At the r²SCAN+rVV10 level, Y6Si2SbTe3 (space group C2/m, No. 12) shows a field gradient Vzz (Si) of 0.33 ×10²¹ V/m², a field gradient's asymmetry (Si) of 0.70, a field gradient Vzz (Sb) of 1.49 ×10²¹ V/m², a field gradient's asymmetry (Sb) of 0.86, a quadrupole coupling size (Sb) of 19.5 MHz and a highest NQR line (Sb) of 5.29 MHz.

At the r²SCAN+rVV10 level, La3SbSe2 (space group P-3m1, No. 164) shows a field gradient Vzz (Sb) of 1.53 ×10²¹ V/m², a field gradient's asymmetry (Sb) of 0.00, a quadrupole coupling size (Sb) of 20.1 MHz, a highest NQR line (Sb) of 6.03 MHz, a field gradient Vzz (Se) of -1.28 ×10²¹ V/m² and a field gradient's asymmetry (Se) of 0.00.

According to r²SCAN, ScVSi (space group Pnma) has a field gradient Vzz (Sc) of -0.91 ×10²¹ V/m², a field gradient's asymmetry (Sc) of 0.13, a quadrupole coupling size (Sc) of 4.82 MHz, a highest NQR line (Sc) of 1.03 MHz, a field gradient Vzz (V) of 2.36 ×10²¹ V/m² and a field gradient's asymmetry (V) of 0.16.

At the r²SCAN+rVV10 level, SnPtS3 (space group Pnma, No. 62) shows a field gradient Vzz (Sn) of -17.4 ×10²¹ V/m² and a field gradient's asymmetry (Sn) of 0.71.